DFT results

YCoC (P4/mmm, tetragonal) | r2SCAN | 450 nm reflectance: 46 % | 550 nm reflectance: 45 % | 633 nm reflectance: 48 % | 650 nm reflectance: 49 %
Ag$_5$S$_2$F (Cm, monoclinic) | r2SCAN | 450 nm reflectance: 27 % | 550 nm reflectance: 30 % | 633 nm reflectance: 31 % | 650 nm reflectance: 31 %